Computed values

With r²SCAN, we obtain for YRh2Bi2 [Pmmn] a mean net atomic charge of Y from Bader analysis of 1.66 e, a mean net atomic charge of Rh from Bader analysis of -0.88 e and a mean net atomic charge of Bi from Bader analysis of 0.06 e. Calculations on Ba2Ag17 [R-3m] with r²SCAN yield a lowest plasma energy ħω_p over all polarisations of 3.60 eV, a plasma frequency anisotropy ω_p,mid/ω_p,max along the principal axes of 0.79, a flat-surface solar absorptance of 20 %, a plasmonic FOM (−Re ε/Im ε) at 1064 nm of 1.08, a power reflection coefficient at 1064 nm of 82 % and a polarization contrast in reflectance at 1064 nm of 12 points. Calculations on Ti4AlSiN2 [P-6m2] with GGA-PBEsol yield an elastic tensor component C33 of 327.3 GPa, an elastic tensor component C44 of 147.2 GPa, a Hill-averaged Poisson ratio of 0.223, a polycrystalline longitudinal elastic wave velocity v_l of 8.620 km s⁻¹, a v_t (polycrystal) of 5.147 km s⁻¹ and a θ_D from the mean sound velocity of 731.9 K. Calculations on Sn2H4O2SSe [Pc] with mBEEF yield a computed lowest direct bandgap of 2.876 eV. With HSE, we obtain for YCuO3 [Pnma] a computed E_g (direct) of 1.71 eV and a computed electronic band gap E_g with SOC included of 1.65 eV. Calculations on ZnGa2SSe3 [P1] with MS-B86bl yield a harmonic average of the effective mass of holes over crystal directions of 0.386 m₀. Calculations on Sc4Ni7Ge6 [Im-3m] with r²SCAN yield a C11 of 219 GPa, a C12 of 98.2 GPa and a C44 of 76.1 GPa. Calculations on IrAsS [Pca21] with r²SCAN (remark: signs depend on the cell's orientation) yield an ionic part of the EO coefficient r33 of 0.16 pm/V, an ionic part of the EO coefficient r23 of 0.03 pm/V, an ionic part of the EO coefficient r42 of -0.03 pm/V, an ionic part of the EO coefficient r13 of 0.03 pm/V and an ionic part of the EO coefficient r51 of 0.01 pm/V. With r²SCAN, we obtain for PdSeO3 [Pnma] (at 600 K) a median group velocity of heat-carrying phonons along the direction of highest thermal conductivity of 2.2 km s⁻¹ and a median heat-carrier lifetime in the most thermally conductive direction of 5.3 ps. Calculations on Pb4SnSTe4 [R-3m] (under biaxial strain of +2% in the (10-10) plane, other dimensions fixed) with HSE yield a computed lowest direct bandgap of 0.892 eV, a strain energy of 8.045 meV per atom and a mean in-plane normal stress in the tension-positive convention of 1.905 GPa. With r2SCAN+rVV10, we obtain for zirconium ditelluride [P6_3mc] a Drude plasma energy ħΩ_p of 1.48 eV, an RMS Fermi velocity of 3.30 ×10⁵ m/s, a product of resistivity and mean free path of 87.5 ×10⁻¹⁶ Ω m², a smallest principal plasma frequency of 0.33 eV, a maximum plasma frequency of 1.80 eV and a resistivity × MFP along the best axis of 59.6 ×10⁻¹⁶ Ω m². With r2SCAN+rVV10, we obtain for Rb4CuAuAs2 [C2/m] a per-atom electron population of the occupied Rb(4p) states of 6.0, a centre of gravity of the occupied Rb 4p states with respect to the top of the valence band of -12.28 eV, a per-atom electron population of the occupied Cu(3d) states of 9.8, a centre of gravity of the occupied Cu 3d states with respect to the top of the valence band of -1.94 eV, a per-atom electron population of the occupied Au(5d) states of 9.7 and a centre of gravity of the occupied Au 5d states with respect to the top of the valence band of -3.91 eV. With r2SCAN+rVV10, we obtain for WSe5 [P-3] a magnetic moment of 0.00 μB/atom. With r2SCAN+rVV10, we obtain for pentaniobium trisilicide [P6_3/mcm] a density of 7.05 g/cc, an energy relative to competing phases of 108 meV per atom, an E_coh of 6.66 eV atom⁻¹ and a D(E_F) of 0.52 per eV per atom. In experiments on it, the density is 7.05 g/cm³ (hexagonal, stabilized by carbon, nitrogen and boron). With PBEsol+DMFT at 600 K with a fixed double counting, we obtain for CaMnGe [P4/nmm] a magnetic-ion share of the DMFT DOS at the gap edge where that share is smaller (0 if gapless or if a wide band sets the gap) of 0.00 % and a mean persistent Mn moment (DMFT) of 3.52 Bohr magnetons. With GGA-PBEsol, we obtain for CrPd5 [P-62m] a current-weighted MFP at room temperature of 2.3 nm and an unsigned degree of spin polarization of the electric current of 0.0 %.